Calculated properties

TiN (No. 194) was studied in LDA, where its unit-cell volume (Z = 4) equals 75.11 Å³. Within r²SCAN+rVV10, CsCeCdS₃ (No. 63) is found to have a unit-cell volume of 718.6 Å³ and a number of formula units Z of 4. Within PBE, TaMo3C4 (Cmmm) is found to have a unit-cell volume of 170.1 Å³ and a number of atoms in the cell of 16. Dy₃S₄ (No. 220) was studied in r²SCAN, where its unit-cell volume (28 atoms) equals 569.2 Å³. CsNb₃O₆ (No. 189) was studied in r²SCAN, where its unit-cell volume equals 172.3 Å³ and its number of formula units Z equals 1. Sr₆Nb₇O₂₁ (No. 148) was studied in r²SCAN+rVV10, where its unit-cell volume (hexagonal axes, Z = 3) equals 1349 Å³ and its volume per atom equals 13.23 Å³. LaAg₂O₄ (No. 15) was studied in r²SCAN, where its unit-cell volume equals 386.1 Å³ and its number of atoms in the cell equals 28. Within r²SCAN+SOC, cubic GeTe (No. 225) is found to have a unit-cell volume (Z = 4) of 213.5 Å³ and a volume per atom of 26.68 Å³. WSiC₂ (No. 186) was studied in MACE-MPA-0 (machine-learned potential), where its unit-cell volume equals 93.28 Å³ and its number of atoms in the cell equals 8. Within EAM (force field), L10 CoPt (No. 123) is found to have a unit-cell volume (Z = 1) of 25.76 Å³ and a volume per atom of 12.88 Å³. RbC₂N₂Br (No. 12) was studied in PET-MAD-S 1.6 (machine-learned potential), where its unit-cell volume equals 337.4 Å³ and its number of atoms in the cell equals 12. Within r²SCAN, Fe₃Cd₂B (No. 213) is found to have a unit-cell volume of 320.2 Å³ and a number of atoms in the cell of 24. RbAuO (Cmcm) was studied in PBE, where its unit-cell volume equals 298.7 Å³, its number of formula units Z equals 4 and its volume per atom equals 24.89 Å³. Within optB86b-vdW, Th₂TeI₂ (No. 166) is found to have a unit-cell volume (hexagonal axes, Z = 3) of 502.2 Å³. Within r²SCAN+rVV10, ZnSnO₃ (No. 155) is found to have a unit-cell volume (hexagonal axes, Z = 6) of 338.1 Å³. Within vdW-DF2, ZrSe₃ (No. 11) is found to have a unit-cell volume (8 atoms) of 216.8 Å³ and a volume per atom of 27.10 Å³. BaHfS₃ (No. 148) was studied in MACE-MPA-0 (machine-learned potential), where its unit-cell volume (hexagonal axes, 30 atoms) equals 819.4 Å³ and its volume per atom equals 27.31 Å³. Ta3NbN4 (Pmm2) was studied in PBEsol, where its unit-cell volume equals 83.63 Å³ and its number of formula units Z equals 1. Zn₅S₄Te (No. 156) was studied in HSE06, where its unit-cell volume equals 433.2 Å³, its number of formula units Z equals 2 and its volume per atom equals 21.66 Å³. Within LDA, AgInS₂ (No. 166) is found to have a unit-cell volume (hexagonal axes, 12 atoms) of 225.0 Å³. ScInSe₂ (No. 166) was studied in r²SCAN+rVV10, where its unit-cell volume (hexagonal axes, Z = 3) equals 300.8 Å³ and its volume per atom equals 25.07 Å³. Ba₃Hf₃O₆(BO₃)₂ (No. 189) was studied in r²SCAN, where its unit-cell volume equals 285.2 Å³ and its number of atoms in the cell equals 20. Within r²SCAN, KMg2RhSb3O11(OH) (P-1) is found to have a unit-cell volume (40 atoms) of 498.0 Å³ and a volume per atom of 12.45 Å³. BaMgF₄ (No. 36) was studied in LAK, where its unit-cell volume (24 atoms) equals 347.5 Å³. AgCuS (No. 57) was studied in r²SCANh, where its unit-cell volume equals 236.5 Å³ and its number of atoms in the cell equals 12. Ru₃Cu₂NiAl₆ (No. 65) was studied in PET-MAD-S 1.6 (machine-learned potential), where its unit-cell volume (Z = 2) equals 309.9 Å³. SnSb (P6/mmm) was studied in PET-MAD-S 1.6 (machine-learned potential), where its unit-cell volume (2 atoms) equals 56.31 Å³. Within PBEsol, Ac₄AsSe₃ (No. 221) is found to have a unit-cell volume of 245.3 Å³ and a number of atoms in the cell of 8. Within MS0, BTaO₄ (No. 216) is found to have a unit-cell volume (24 atoms) of 437.1 Å³. Zr₂NiS₄ (No. 8) was studied in r²SCAN+rVV10, where its unit-cell volume equals 267.0 Å³, its number of atoms in the cell equals 14 and its volume per atom equals 19.07 Å³. Within r²SCAN, Hg₃SeTe₂ (No. 8) is found to have a unit-cell volume (12 atoms) of 402.4 Å³. BAlAsSb (Cm) was studied in LDA, where its unit-cell volume (16 atoms) equals 327.7 Å³.